Simulation summary

Q: What does r2SCAN give for inverse Heusler CoMn2Si?
A: The magnetic moment is 0.75 μB per atom.

Q: What does r2SCAN+rVV10 give for Cr3Mn3Te8 (#166)?
A: The magnetic moment is 1.64 μB per atom.

Task: estimate the r2SCAN result for Ni3FeY2P4 (#115).
Answer: magnetic moment 0.00 μB per atom

Q: What does r2SCAN give for Sr3V2H2O5 (Immm)?
A: The magnetic moment is 0.00 μB per atom.

Task: estimate the r2SCAN+rVV10 result for Er7Ga2Si6 (Immm) (remark: 4f moments left out).
Answer: magnetic moment 0.00 μB per atom

Task: estimate the r2SCAN+rVV10 result for TiSn3O5 (P21/m).
Answer: magnetic moment 0.00 μB per atom

Q: What does r2SCAN give for Al5HfSc4 (#123)?
A: The magnetic moment is 0.00 μB per atom.

Task: estimate the revTPSS result for Co3PO8 (#166) (at p = 20 GPa).
Answer: magnetic moment 0.17 μB per atom

Task: estimate the r2SCAN+rVV10 result for Mn3LiS4F2 (#164).
Answer: magnetic moment 1.20 μB per atom

Q: What does r2SCAN give for CdSc3B4O12 (#155)?
A: The magnetic moment is 0.05 μB per atom.

Q: What does HSE06 give for U2NiZnSn2 (P-6m2)?
A: The magnetic moment is 1.07 μB per atom.

Q: What does r2SCAN give for Tl12SiO4(TeO3)4 (I-43m)?
A: The magnetic moment is 0.00 μB per atom.

Task: estimate the r2SCAN result for AlZnIr2Co2Ti2 (#115).
Answer: magnetic moment 0.00 μB per atom

Task: estimate the r2SCAN result for Zr4NiZn (P4/mcc).
Answer: magnetic moment 0.00 μB per atom

Task: estimate the r2SCAN result for Ru2ScSr6O12 (#12).
Answer: magnetic moment 0.24 μB per atom

Task: estimate the r2SCAN result for Al3FeZr2 (#166).
Answer: magnetic moment 0.28 μB per atom

Q: What does PBE give for α-AlCe3?
A: The magnetic moment is 0.34 μB per atom.

Q: What does r2SCAN give for CaCuSi2 (P21/m)?
A: The magnetic moment is 0.00 μB per atom.

Task: estimate the r2SCAN result for CuS2O7 (#2).
Answer: magnetic moment 0.00 μB per atom

Q: What does r2SCAN give for PtPdCe2P2 (#187)?
A: The magnetic moment is 0.34 μB per atom.

Task: estimate the r2SCAN result for RbKNb2O6 (P4mm).
Answer: magnetic moment 0.00 μB per atom

Task: estimate the r2SCAN result for Co6Zr2C (#225).
Answer: magnetic moment 0.22 μB per atom

Q: What does r2SCAN+U give for CaScPu2O8 (P2)?
A: The magnetic moment is 0.42 μB per atom.

Task: estimate the r2SCAN result for CuNi7Fe4 (#2).
Answer: magnetic moment 1.38 μB per atom

Q: What does r2SCAN give for Mn12Sc (#119)?
A: The magnetic moment is 0.00 μB per atom.

Q: What does r2SCAN+rVV10 give for Na2CeScSe4 (P2/m)?
A: The magnetic moment is 0.12 μB per atom.

Task: estimate the HSE06 result for Ni9Pt2Co (#164) (under biaxial strain of -0.5% in the (0001) plane).
Answer: magnetic moment 0.90 μB per atom

Task: estimate the r2SCAN result for Cu2CaKH6 (#225).
Answer: magnetic moment 0.00 μB per atom

Task: estimate the r2SCAN+U result for NiSr3O5 (#12) (remark: the magnetic order is undecided).
Answer: magnetic moment 0.05 μB per atom

Task: estimate the r2SCAN result for RbAlSi3O8 (P-1).
Answer: magnetic moment 0.00 μB per atom

Q: What does r2SCAN give for BaGdF5 (C2/c)?
A: The magnetic moment is 1.00 μB per atom.

Task: estimate the vdW-DF2 result for Mn3HgSTe3 (#38) (lattice parameters set to HgZn3STe3 values).
Answer: magnetic moment 1.80 μB per atom